Simulation summary

Within r2SCAN+U, CsMoP2O7 [P21/c] is found to have an E_form of -2.48 eV atom⁻¹. Within MS-PBEl, a neutral oxygen-site vacancy (v_O) (next to 3 Ca and 3 V) in monoclinic Ca2O3V [C2/m, #12] (calculated in a cell of 48 atoms) is found to have a net magnetic moment of the simulation cell (spin only) of 0.000 Bohr magnetons and a maximum local spin moment of 2.522 Bohr magnetons. monoclinic BrLuO3Ti [C2/m, #12] was studied in r2SCAN meta-GGA, where its nearest-neighbour Ti–O distance equals 1.84 Å, its nearest-neighbour Lu–O distance equals 2.13 Å and its nearest-neighbour Lu–Br distance equals 2.98 Å. Yttrium-site titanium (Ti_Y) in monoclinic N6Ta3Y [P2_1/m, #11] was studied in a hydrogen-like model (on r2SCAN's band mass) (remark: a hydrogen-like estimate), where its donor level below the CBM (HSE06) equals 0.00 eV and its HSE06 ionization energy of the deepest defect level, measured from the nearer band edge equals 0.00 eV. α-tin monoxide was studied in r2SCAN+rVV10, where its Fermi-level density of states g(E_F) in the presence of SOC equals 0.019 per eV per atom. rhombohedral Ga2O3(0001) with a fcc Cu(111) overlayer was studied in r2SCAN+rVV10 (remark: this method failed a lab check: work of separation), where its W_sep equals 1.28 J/m². Within r2SCAN+rVV10, triclinic C13H12O2S2 [P-1, #2] is found to have a nearest-neighbour C–H distance of 1.08 Å, a C–C nearest-neighbor distance of 1.39 Å and a nearest-neighbour O–S distance of 1.50 Å. Within r2SCAN+rVV10 with HSE06 band edges, Li vacancy in LiTlHPO3 [C2] (remark: further charges may be stable) is found to have a no. of unpaired e⁻ (charge 0) of 1, a no. of unpaired e⁻ (charge -1) of 0.00 and a no. of unpaired e⁻ (charge -2) of 1.